Within r²SCAN+rVV10, sulfur monoxide (SO) [R-3, No. 148] is found to have a conventional cell volume (hexagonal axes) of 1502 Å³, a number of atoms in the cell of 72 and a volume per atom of 20.86 Å³.